crystal & symmetry & case & method & remark & result & observed \\
\hline
NH$_4$P & #2 & - & r2SCAN+D4 & - & magnetization M 0.00 Bohr magnetons per atom & - \\
indium monophosphide & - & (111) plane strained biaxially by -1.5% & HSE06@PBE & - & calculated electronic band gap 1.40 eV & unstrained InP (sphalerite, F-43m): band gap = 1.35 eV (at Γ) \\
YNi2 & Fd-3m & - & GGA-PBEsol & - & incompressibility 133 GPa & - \\
AlCoMoTi & #47 & (010) plane strained biaxially by +3% & GGA-PBE & - & longest Co bond length in the first coordination shell 3.301 Å; perpendicular strain ε$_⊥$ along the (010) normal -2.711 % & - \\
ZrHf$_2$S$_3$Se$_3$ & #156 & chlorine replacing sulfur (ClS) (site 3 of 3), 1 out of 12 & rSCAN & - & calculated energy gap between occupied and unoccupied states 0.000 eV & - \\
NbAlN$_2$ & #194 & - & HSE06 hybrid DFT & - & calculated smallest valence-to-conduction band separation at the same k-point 1.99 eV & - \\
ScAlSi & Cmcm & no spin & r2SCAN meta-GGA & - & mass density 3.18 g/cm^3; cohesive energy per atom 4.57 eV per atom; density of states at the Fermi energy 0.35 per eV per atom & - \\
potassium tetrafluorocuprate(II) & #64 & - & r2SCAN, with faces that a learned potential relaxed and DFT didn't & - & 5 nm particle formation energy from slabs optimized with a machine learning potential rather than DFT -2.515 eV per atom & - \\
PdRhH$_4$ & #123 & - & r2SCAN meta-GGA & - & formation energy from the elements -0.01 eV per atom & - \\
PdMgAs & #194 & - & r2SCAN meta-GGA & - & mass density 6.57 g/cm^3; cohesive energy per atom 3.37 eV per atom; density of states at the Fermi energy 0.48 per eV per atom & - \\
TlAg$_2$Sr & #51 & - & r2SCAN meta-GGA & - & cell volume per atom 25.5 A^3/atom & - \\
PtPdMg & #44 & - & r2SCAN meta-GGA & - & formation energy from the elements -0.55 eV per atom & - \\
ScMn2 & P63/mmc & - & r2SCAN meta-GGA & - & mass density 5.04 g/cm^3; cohesive energy per atom 3.61 eV per atom & - \\
Cr$_2$Se$_2$IBr & #47 & - & r2SCAN+rVV10 & - & cell volume per atom 24.6 A^3/atom & - \\
cubic cadmium difluoride & - & - & r2SCAN meta-GGA & - & reciprocal of the direction-averaged inverse hole effective mass 2.721 m0 & - \\
L12 trinickel silicide & - & P = 6 GPa & GGA-PBEsol & - & cell volume per atom 10.1 A^3/atom & - \\
Ga4AsP3 & P-43m & - & DFT-LDA & - & E$_{mix}$ (ref. GaAs and GaP, both F$\bar{4}$3m) 6.322 meV per atom & - \\
B3 zinc monoxide & - & under uniaxial strain of -2.4% in the [110] direction & PBEsol on HSE06 bands + SOC & - & isotropic average of the electron mobility at T = 300 K 306.9 cm²/(V s); electron mobility parallel to the applied stress at 300 K 297.7 cm²/(V s); mean electron mobility transverse to the applied stress at 300 K 311.4 cm²/(V s) & unstrained ZnO (adamantine, P63mc): electron mobility = 200 cm²/(V s) (300 K, Hall mobility) \\
ZrSiC$_2$ & #156 & under uniaxial strain of -1.2% in the [11$\bar{2}$0] direction & GGA-PBEsol & doubtful & CBM effective mass 0.21 m0 & - \\
La2O2(SO4) & C2/c & - & r2SCAN+rVV10 & - & magnetization M 0.00 Bohr magnetons per atom & - \\
K2NaTlV2O6F2 & P-3m1 & - & r2SCAN meta-GGA & - & hole self-trapping energy 1.07 eV; position of the hole polaron level relative to the valence band edge 2.52 eV & - \\
LuCsS$_2$ & #194 & - & r2SCAN+rVV10 & - & mass density 5.64 g/cm^3; signed distance to the hull of all other phases (positive above) -90 meV per atom; cohesive energy per atom 4.99 eV per atom & - \\
AlB$_2$N$_2$P & #119 & under biaxial strain of +2.4% in the (001) plane, other dimensions fixed & GGA-PBEsol & - & reciprocal of the direction-averaged inverse hole effective mass 0.396 m0; strain energy 15.88 meV per atom; mean biaxial stress (tension positive) 10.95 GPa & - \\
Mn2OBr2 & Fddd & - & r2SCAN meta-GGA & - & mass density 4.81 g/cm^3; cohesive energy per atom 3.81 eV per atom & - \\
PdBaP$_2$ & #63 & - & GGA-PBE & - & magnetization M 0.00 Bohr magnetons per atom & - \\
titanium diphosphide & #191 & - & GGA-PBE & - & DOS near E$_F$ (about ±0.2 eV) 0.780 states/eV per atom; Fermi-surface average of v$_F$ 5.154 10⁵ m/s & - \\
RuNi & R-3m & - & MACE-MPA-0 (machine-learned potential) & - & cell volume per atom 12.6 A^3/atom & - \\
Ni$_2$ScSi$_2$ & #139 & - & GGA-PBEsol & - & elastic stiffness coefficient c$_{33}$ 252.0 GPa; elastic stiffness coefficient c$_{44}$ 80.26 GPa; Poisson's ratio (Hill) 0.317; longitudinal sound velocity v$_l$ (polycrystalline) 6.729 km/s; polycrystalline transverse sound velocity 3.481 km/s; Debye temperature from elastic constants 486.4 K & - \\
elemental selenium & #5 & - & PBE+D3(BJ) & - & G$_H$ 18.72 GPa; aggregate Young's modulus Y (VRH) 45.72 GPa; Poisson's ratio (Hill) 0.221 & Se (amorphous): Young's modulus = 9.62 GPa, Poisson's ratio = 0.322 (293 K); Se (gray, P3121): shear modulus = 6.46 GPa \\
lutetium orthoarsenate & #141 & - & HSE06 hybrid DFT & - & calculated electronic band gap 5.98 eV & - \\
MgZnO2 & I41/amd & - & GGA-PBEsol & - & formation energy from the elements -2.08 eV per atom & - \\
AcTeSe & #71 & - & r2SCAN+rVV10 & - & formation energy from the elements -1.86 eV per atom & - \\